tetragonal Ba2 Cu1 Zn7 in P-4m2, No. 115
functional: r²SCAN
resistivity–mean free path product along the worst axis: 21.2 ×10⁻¹⁶ Ω m²

C10H12S3 in C2/m
functional: r2SCAN + spin-orbit coupling
valence-band spin splitting: 0.00 meV
α (VB spin splitting): 0.00 eV Å
conduction-band spin splitting: 0.00 meV
conduction-band spin-splitting coefficient α: 0.00 eV Å

tetragonal Cu2 Eu1 Nb1 O8 Sr2 in I4/mcm, No. 140
functional: r2SCAN shifted to the HSE06 gap
real part of the refractive index at 589 nm with the electric field perpendicular to c: 2.71
refractive index along the c axis at 589 nm: 2.19

tetragonal Ca1 Ge1 N2 in I-42d, No. 122, Vac_N
functional: r2SCAN with HSE06 band edges
remark: The perfect crystal gains by a distortion that a defect or a carrier set off in another calculation, so it is probably unstable at 0 K, and these numbers are for the undistorted form
emission FWHM at 300 K for hole capture in charge state 0: 0.56 eV